Simulation summary

r2SCAN+rVV10 gives the (110) surface of Ba2Pa2O7 (space group Fd-3m) a VBM depth below vacuum of 3.80 eV.
HSE06 hybrid DFT predicts that the (3 1 2) surface plane of monoclinic Cu2MgIn2S5 (space group Cm, No. 8) (outermost layer Cu2MgIn2S5, subsurface Cu2MgIn2S5, from the bulk band edges) has a VBM depth below vacuum of 5.71 eV.
HSE06 hybrid DFT gives the (1 0 0) surface plane of rock-salt rubidium fluoride (space group Fm-3m, No. 225) (outermost layer RbF, subsurface RbF, from the bulk band edges) a VBM depth below vacuum of 7.20 eV.
r2SCAN meta-GGA gives the (110) surface of CaCuAs (space group I41md) (5.8 Å film) a VBM depth below vacuum of 3.99 eV.
HSE06 hybrid DFT gives the (100) surface of LaNiSb (space group F-43m) (ending in LaSb over Ni, from the bulk band edges) a VBM depth below vacuum of 3.45 eV.
r2SCAN+rVV10 predicts that the (0 0 1) surface plane of tetragonal Ba2GeSb4S10 (space group P42/mbc, No. 135) (outermost layer 2 S, subsurface Sb4S2, from the bulk band edges) has a VBM depth below vacuum of 5.80 eV.
HSE06 hybrid DFT predicts that the (001) surface of KNaFeSi4O10 (space group P-1) (ending in O over O and NaFe, from the bulk band edges) has a VBM depth below vacuum of 5.37 eV.
HSE06 hybrid DFT predicts that the (001) surface of alpha-cristobalite SiO2 (space group P41212) (ending in O over Si, from the bulk band edges) has a VBM depth below vacuum of 11.11 eV. When SiO2 (amorphous) is measured, the surface ionisation energy is 9.4 eV.
r2SCAN+U gives the (0 0 1) surface plane of triclinic MgMn2(PO4)2 (space group P-1, No. 2) a VBM depth below vacuum of 6.44 eV.
HSE06 hybrid DFT gives the (110) surface of Sb2Te2S (space group Pnma) (ending in Te over Te, Sb and Sb, from the bulk band edges) a VBM depth below vacuum of 5.08 eV.
r2SCAN+rVV10 predicts that the (1 0 0) surface plane of monoclinic arsenic triselenide (space group C2/m, No. 12) has a VBM depth below vacuum of 5.29 eV.
HSE06 hybrid DFT predicts that the (1 1 0) surface plane of tetragonal ordered AgIn0.5Al0.5Te2 (space group I-4, No. 82) (outermost layer AgAlTe2, subsurface Te, from the bulk band edges) has a VBM depth below vacuum of 5.62 eV.
r2SCAN meta-GGA predicts that the (0 0 1) surface plane of alpha-zinc phosphate (outermost layer ZnO, subsurface O, from the bulk band edges) has a VBM depth below vacuum of 8.43 eV.
HSE06 hybrid DFT predicts that the (001) surface of TiO(SO4) (space group C2/c) (ending in O over Ti, from the bulk band edges) has a VBM depth below vacuum of 10.20 eV.
r2SCAN+U predicts that the (0 1 -1) surface plane of triclinic iron pyroborate (space group P-1, No. 2) (outermost layer O, subsurface Fe, from the bulk band edges) has a VBM depth below vacuum of 5.16 eV.
r2SCAN meta-GGA gives the (0 1 0) surface plane of orthorhombic aluminum molybdate (space group Pbcn, No. 60) (outermost layer 4 O, subsurface Mo and 2 Mo, from the bulk band edges) a VBM depth below vacuum of 10.25 eV.
HSE06 hybrid DFT gives the (1 0 0) surface plane of tetragonal RbNa2NiO2 (space group I4/mmm, No. 139) (outermost layer RbNa2NiO2, subsurface RbNa2NiO2, from the bulk band edges) a VBM depth below vacuum of 3.42 eV.
HSE06 hybrid DFT predicts that the (1 0 0) surface plane of monoclinic beryllium diphosphide (space group P21/c, No. 14) (7.9 Å film) has a VBM depth below vacuum of 5.56 eV.
r2SCAN meta-GGA gives the (1 0 0) surface plane of silicon (outermost layer Si, subsurface Si, from the bulk band edges) a VBM depth below vacuum of 5.15 eV. Experiment gives it a surface ionisation energy of 5.3 eV (diamond, single crystal, (100) face, clean 2x1 reconstructed surface).
r2SCAN+rVV10 predicts that the (21-30) surface plane of 2H-gallium antimonide (outermost layer GaSb, subsurface GaSb, from the bulk band edges) has a VBM depth below vacuum of 4.49 eV. In the lab, GaSb (F-43m) shows a surface ionisation energy of 4.91 eV.
r2SCAN+rVV10 gives the (0 0 1) surface plane of orthorhombic (H3O)CdCl3 (space group Pnma, No. 62) (outermost layer H2Cl, subsurface O, from the bulk band edges) a VBM depth below vacuum of 7.50 eV.
r2SCAN meta-GGA gives the (1 0 0) surface plane of tetragonal PtSnO4 (space group I41md, No. 109) (outermost layer O, subsurface PtSnO2, from the bulk band edges) a VBM depth below vacuum of 7.05 eV.
HSE06 hybrid DFT gives the (2 0 -1) surface plane of monoclinic Bi2AsS2 (space group C2/m, No. 12) (outermost layer Bi, subsurface S, from the bulk band edges) a VBM depth below vacuum of 4.22 eV.
r2SCAN meta-GGA predicts that the (1 0 0) surface plane of cubic MgSc2O4 (space group Fd-3m, No. 227) (outermost layer half a plane of Mg, subsurface Sc2O4, from the bulk band edges) has a VBM depth below vacuum of 6.16 eV.
r2SCAN meta-GGA gives the (10-10) surface of BiHfSbO6 (space group P-31c) (ending in half a plane of Bi2O4 over HfSb, from the bulk band edges) a VBM depth below vacuum of 6.06 eV.
vdW-DF3-opt1 gives the (11-20) surface plane of rhombohedral HgZn2S2Se (space group R3m, No. 160) (7.9 Å film) a VBM depth below vacuum of 5.86 eV.
HSE06 hybrid DFT predicts that the (0 0 1) surface plane of triclinic ordered Ga1.75Al0.25O3 (space group P-1, No. 2) (outermost layer O, subsurface 2 Ga, O and O, from the bulk band edges) has a VBM depth below vacuum of 8.24 eV.
r2SCAN+rVV10 gives the (1 0 -2) surface plane of monoclinic tin(II) monofluorophosphate (space group P21/c, No. 14) (outermost layer F (out of OF), subsurface O (out of OF) and O, from the bulk band edges) a VBM depth below vacuum of 6.97 eV.
r2SCAN meta-GGA gives the (0001) surface plane of rhombohedral LaSiTe3 (space group R-3, No. 148) a VBM depth below vacuum of 6.20 eV.
r2SCAN meta-GGA predicts that the (1 1 0) surface plane of orthorhombic CaReO4Cl·2H2O (space group Cmcm, No. 63) (outermost layer Ca, subsurface O, from the bulk band edges) has a VBM depth below vacuum of 6.80 eV.
r2SCAN meta-GGA predicts that the (1 1 2) surface plane of triclinic SrGa2(P2O7)2 (space group P-1, No. 2) (outermost layer half a plane of O, subsurface O, from the bulk band edges) has a VBM depth below vacuum of 8.25 eV.
HSE06 hybrid DFT gives the (1 1 0) surface plane of orthorhombic Na2UTeO7 (space group Ama2, No. 40) (outermost layer O, subsurface O and O, from the bulk band edges) a VBM depth below vacuum of 7.84 eV.